- rhombohedral Al$_2$TeSe (space group No. 160): PET-OMat-S+D3(BJ) (machine-learned potential) cell volume V (hexagonal axes) 328.4 Å³, number of atoms in the cell 12
- CdHgTe2 (space group Cm): Stillinger-Weber (force field) cell volume V 541.4 Å³, number of atoms in the cell 16
- tetragonal TaTiSb (space group No. 139): r2SCAN+SOC cell volume V (12 atoms) 233.2 Å³
- orthorhombic Al$_2$ZnLa$_8$ (space group No. 71): DFT-r2SCAN cell volume V 683.8 Å³, number of formula units Z 2
- tetragonal SnAu$_2$Sb (space group No. 123): PBEsol+D3(BJ) cell volume V (Z = 1) 86.90 Å³, volume per atom 21.72 Å³
- orthorhombic ZnCdMg$_2$O$_4$ (space group No. 38): DFT-r2SCAN cell volume V 215.0 Å³, number of formula units Z 2
- MnP-type ruthenium monophosphide: DFT-PBE cell volume V 108.7 Å³, number of atoms in the cell 8
- monoclinic Sn$_2$Cd$_2$P$_3$As (space group No. 5): DFT-PBEsol cell volume V 412.8 Å³, number of atoms in the cell 16
- orthorhombic GaAl$_5$Cu$_2$La$_2$ (space group No. 38): DFT-r2SCAN cell volume V 389.0 Å³, number of formula units Z 2
- MgYScPd2 (space group I-4m2): SevenNet-0 (machine-learned potential) cell volume V 214.9 Å³, number of atoms in the cell 10
- monoclinic HfSSe (space group No. 3): r2SCAN+D3(BJ) cell volume V (Z = 1) 87.44 Å³
- tetragonal SnY$_2$Se$_5$ (space group No. 139): r2SCAN+rVV10 cell volume V 774.1 Å³, number of atoms in the cell 32
- cubic Ag$_2$YLa (space group No. 225): PET-MAD-S 1.6 (machine-learned potential) cell volume V (16 atoms) 414.0 Å³, volume per atom 25.87 Å³
- L10 platinum manganese: DFT-PBE cell volume V (2 atoms) 29.26 Å³
- trigonal SnIr$_2$MnSc$_2$ (space group No. 164): DFT-PBEsol cell volume V 100.2 Å³, number of atoms in the cell 6
- monoclinic Cu$_8$CaBaSb$_4$ (space group No. 12): DFT-PBEsol cell volume V 542.2 Å³, number of atoms in the cell 28, volume per atom 19.36 Å³
- triclinic WAgO$_4$ (space group No. 2): DFT-r2SCAN cell volume V (12 atoms) 153.5 Å³
- cubic NiCo$_2$Ge (space group No. 216): DFT-r2SCAN cell volume V 185.1 Å³, number of atoms in the cell 16
- hexagonal beryllium (Be) (space group No. 194): DFT-PBE cell volume V 15.84 Å³, number of atoms in the cell 2
- ScAgSe2 (space group P3m1): DFT (LDA) cell volume V 88.59 Å³, number of formula units Z 1
- tetragonal Ni$_4$SrGe$_2$ (space group No. 140): DFT-r2SCAN cell volume V 412.4 Å³, number of atoms in the cell 28
- In2Al3As5 (space group I-4m2): DFT-r2SCAN cell volume V 498.8 Å³, number of atoms in the cell 20, volume per atom 24.94 Å³
- rhombohedral Y$_8$Si$_3$Te$_3$S (space group No. 166): r2SCAN+rVV10 cell volume V (hexagonal axes) 1244 Å³, number of atoms in the cell 45
- rhombohedral HfSr$_4$O$_6$ (space group No. 167): SevenNet-0 (machine-learned potential) cell volume V (hexagonal axes, Z = 6) 1066 Å³